Simulation summary

At the r²SCAN level, cubic MgHf₃As₄ (space group No. 221) shows a cell volume V (Z = 1) of 159.3 Å³.
At the r²SCAN level, tetragonal Mn₃PtSb₂ (space group No. 115) shows a volume of the unit cell (6 atoms) of 118.3 Å³ and a volume per atom of 19.72 Å³.
At the GGA-PBEsol level, L21 TaNi₂Ga shows a unit-cell volume of 205.9 Å³ and a number of formula units Z of 4.
At the r²SCAN level, tetragonal ScSn₂ (space group No. 141) shows a unit cell volume (Z = 8) of 564.7 Å³.
At the PET-OMAD-S (machine-learned potential) level, monoclinic In₂Al₂AsSb₃ (space group No. 6) shows a conventional cell volume of 239.9 Å³ and a number of atoms in the cell of 8.
According to HISS+SOC, YAg5 (space group C2/m) has a conventional cell volume (12 atoms) of 235.5 Å³.
At the PET-OMat-S (machine-learned potential) level, orthorhombic HfTiW (space group No. 74) shows a conventional cell volume of 220.3 Å³ and a number of atoms in the cell of 12.
According to GGA-PBEsol, L12 TiPd₃ (space group No. 221) has a unit cell volume of 57.91 Å³, a number of formula units Z of 1 and a volume per atom of 14.48 Å³.
At the r²SCAN level, monoclinic SrRuN₃ (space group No. 10) shows a cell volume V of 146.1 Å³ and a number of atoms in the cell of 10.
At the GGA-PBEsol level, cubic NaSrNbBiO₆ (space group No. 216) shows a unit cell volume (40 atoms) of 570.3 Å³ and a volume per atom of 14.26 Å³.
At the PET-OMat-S (machine-learned potential) level, trigonal TaNbWRu₉ (space group No. 156) shows a volume of the conventional unit cell (Z = 1) of 176.0 Å³.
At the GGA-PBEsol level, monoclinic ZnTiP₂O₈ (space group No. 12) shows a conventional cell volume of 274.0 Å³, a number of formula units Z of 2 and a volume per atom of 11.42 Å³.
At the B3PW91 level, orthorhombic MgZnSe₂ (space group No. 31) shows a unit cell volume of 184.4 Å³ and a number of formula units Z of 2.
According to DFT-LDA, NiSi2 (space group Fm-3m) has a unit-cell volume (Z = 4) of 154.1 Å³.
According to MACE-MPA-0 (machine-learned potential), orthorhombic Co₂Ni₂GaHg₃ (space group No. 69) has a unit cell volume of 481.6 Å³ and a number of formula units Z of 4.
At the r²SCAN level, K2NaThF8 (space group Pmmm) shows a cell volume V (12 atoms) of 196.1 Å³.
According to r²SCAN, CuGaSSe (space group P3m1) has a unit cell volume (Z = 1) of 82.10 Å³.
According to GGA-PBEsol, rhombohedral NaH₃N₃C₃O₃Cl (space group No. 160) has a unit-cell volume (hexagonal axes) of 579.2 Å³ and a number of atoms in the cell of 42.
At the r²SCAN level, orthorhombic CaRuGe (space group No. 62) shows a unit-cell volume of 225.2 Å³ and a number of atoms in the cell of 12.
According to HSE, orthorhombic HfSnO₄ (space group No. 65) has a unit cell volume (Z = 2) of 148.0 Å³.
At the vdW-DF3-opt2 level, KAuS (space group Cmcm) shows a volume of the conventional unit cell (12 atoms) of 317.6 Å³.
According to r2SCAN+rVV10, rhombohedral CuSiO₃·H₂O (space group No. 148) has a conventional cell volume (hexagonal axes) of 1413 Å³ and a number of atoms in the cell of 144.
At the PET-OMAD-S (machine-learned potential) level, R8 Si (space group No. 148) shows a volume of the unit cell (hexagonal axes, 24 atoms) of 423.0 Å³.
According to GGA-PBE, rhombohedral Ga₄NP₂As (space group No. 160) has a conventional cell volume (hexagonal axes, 24 atoms) of 461.1 Å³ and a volume per atom of 19.21 Å³.
According to r²SCAN, tetragonal Mg₂CdGa (space group No. 140) has a conventional cell volume (32 atoms) of 657.0 Å³ and a volume per atom of 20.53 Å³.
At the PET-OMat-S (machine-learned potential) level, MnFeNi6 (space group Fm-3m) shows a unit cell volume (32 atoms) of 356.8 Å³.
At the r²SCAN level, TaFe3Ni2 (space group Fmm2) shows a unit cell volume (24 atoms) of 306.1 Å³.
According to GGA-PBEsol, monoclinic Tl₂PbI₄ (space group No. 12) has a unit-cell volume of 596.1 Å³, a number of formula units Z of 2 and a volume per atom of 42.58 Å³.
According to GGA-PBE, ZrTiO4 (space group F-43m) has a unit cell volume of 670.9 Å³ and a number of atoms in the cell of 24.
At the PET-OMAD-S (machine-learned potential) level, hexagonal Be₅Ti (space group No. 191) shows a cell volume V of 55.97 Å³ and a number of atoms in the cell of 6.
According to r2SCAN+rVV10, tetragonal CuHg₂GaTe₄ (space group No. 121) has a volume of the conventional unit cell (16 atoms) of 489.8 Å³.
At the PET-MAD-S 1.6 (machine-learned potential) level, orthorhombic In₄B₃P₇ (space group No. 44) shows a unit-cell volume (28 atoms) of 523.0 Å³ and a volume per atom of 18.68 Å³.